Calculated properties

| crystal | space group | system | functional | remark | result |
|---|---|---|---|---|---|
| Mo2NCl7 | #2 | - | r²SCAN+U+rVV10 | - | compression modulus 12 GPa |
| K2BaNb2O7 | #139 | - | r2SCAN | - | ⟨V_Bader⟩(K) 19.1 Å³; ⟨V_Bader⟩(Ba) 20.6 Å³; ⟨V_Bader⟩(Nb) 9.0 Å³; ⟨V_Bader⟩(O) 14.3 Å³ |
| InSnTe | #166 | - | r²SCAN+rVV10 | - | DOS at EF with SOC 0.002 per eV per atom |
| 6H-Ba3SrTa2O9 | - | - | r2SCAN | - | enthalpy of formation -3.3 eV/atom |
| NaH2PO2 | C2/m | - | r²SCAN+rVV10 | - | hole effective mass mh* normal to the (001) plane 5.3 m_e; m*h,b 7.2 m_e; hole effective mass along the a axis 9.6 m_e |
| TlNdSe2 | #166 | holes | r²SCAN+SOC | - | thermoelectric power (TEP) at 600 K with doping of 1e+18 per cubic centimetre 426 μV/K; thermoelectric power (TEP) at 600 K with doping of 1e+19 per cubic centimetre 235 μV/K; thermoelectric power (TEP) at 600 K with doping of 1e+20 per cubic centimetre 88 μV/K |
| SmRh4B4 | P42/nmc | - | r2SCAN | - | Sm RMS displacement per axis at 0 K 0.033 Å; Rh RMS displacement per axis at 0 K 0.034 Å; B RMS displacement per axis at 0 K 0.063 Å |
| YWC2 | #62 | - | r2SCAN | metallic, and in good metals electrons carry most of the heat | K/μ 1.77; P-wave velocity VP 6.31 km s⁻¹; shear-wave speed cs 3.58 km s⁻¹; mean sound speed 3.98 km s⁻¹; Debye characteristic temperature 504 K; minimum lattice thermal conductivity 1.4 W/(m·K) |
| VIrGe | F-43m | at 300 K | r2SCAN | - | median mean free path of heat carriers 99 nm; median group speed of heat-conducting phonon modes 2.5 km s⁻¹; median lifetime of heat-carrying phonons 38 ps |
| Fe5Zn4 | I4/mmm | - | r2SCAN | - | reflectance at 450 nm 52 %; reflectance at 550 nm 56 %; reflectance at 633 nm 62 %; reflectance at 650 nm 63 % |
| ordered Mg0.5Zn0.5O | #156 | Zn-site Li (LiZn), Δμ at the growth limit of lowest defect ΔHf | r²SCAN with HSE06 band edges | further charges may be stable | charge-state +1 formation energy (EF at the VB maximum) 2.27 eV; charge-state 0 formation energy (EF at the VB maximum) 1.54 eV; charge-state -1 formation energy (EF at the VB maximum) 2.55 eV |
| inverse perovskite Ba3GeO | #62 | - | r²SCAN+SOC | The undoped crystal's own electrons and holes change the coefficient by 10 μV/K or more up to 10¹⁹ per cm³ at 600 K and up to 10²⁰ at 900 K, and the second set's often at heavier doping and lower temperature too. Those values hang on the gap, and on giving electrons and holes the same relaxation time. r2SCAN usually makes a gap too narrow. HSE06 gives these bands a gap of 0.57 eV | thermopower S (undoped, T = 300 K) -114 μV/K; thermopower S (undoped, T = 600 K) -18 μV/K; thermopower S (undoped, T = 900 K) -6 μV/K |